Sc4RhPd2Ga (R-3m) was studied in DFT-r2SCAN, where its conventional cell volume (hexagonal axes) equals 427.5 Å³, its number of atoms in the cell equals 24 and its volume per atom equals 17.81 Å³.
Within DFT-HSE06, PtNi5 (P-6m2) (remark: doubtful: the cell isn't fully relaxed) is found to have a conventional cell volume of 74.16 Å³ and a number of atoms in the cell of 6.
Within DFT-r2SCAN, chalcopyrite CuGaSe2 (I-42d) is found to have a conventional cell volume (16 atoms) of 349.4 Å³ and a volume per atom of 21.84 Å³.
LiCrMoO4 (C2221) was studied in r2SCAN+U, where its conventional cell volume (Z = 8) equals 614.3 Å³.